Computed values

In0.5Al0.5As/In0.5Ga0.5As(001) heterojunction / r2SCAN meta-GGA / valence band offset (In0.5Al0.5As relative to In0.5Ga0.5As) -0.21 eV / conduction band offset (In0.5Al0.5As relative to In0.5Ga0.5As) 0.67 eV